DFT results

| Formula | Symmetry | Functional | Result | expt. |
|---|---|---|---|---|
| Li3Ni2RuO6 | C2, no. 5 | r2SCAN+U | density 5.21 g/cm^3; energy relative to competing phases 5 meV per atom | - |
| MgFeF6 | P21/c | r2SCAN+U | density 3.27 g/cm^3; energy relative to competing phases 25 meV per atom | - |
| USb2O6 | C2/m, no. 12 | r2SCAN+rVV10 | density 7.26 g/cm^3; energy relative to competing phases 7 meV per atom; cohesive energy of the solid 5.47 eV per atom | - |
| NiMnO(PO4) | C2/c | r2SCAN+U | density 4.31 g/cm^3 | - |
| Tl2FeAlO4 | I-4, no. 82 | r2SCAN+U | density 7.24 g/cm^3 | - |
| Ti2MnBe | Fm-3m, no. 225 | DFT-r2SCAN | density 5.13 g/cm^3; energy relative to competing phases 22 meV per atom; cohesive energy of the solid 4.23 eV per atom; density of states at the Fermi level 0.49 per eV per atom | - |
| Ti3Rh3Sb2As | Imm2, no. 44 | DFT-r2SCAN | density 7.80 g/cm^3; energy relative to competing phases 16 meV per atom; cohesive energy of the solid 5.21 eV per atom | - |
| cubic TlI | - | r2SCAN+rVV10 | density 7.50 g/cm^3; energy relative to competing phases 9 meV per atom; cohesive energy of the solid 2.62 eV per atom | density = 7.45 g/cm³ (red cubic), cohesive energy = 98.9 kcal/mol (CsCl type) |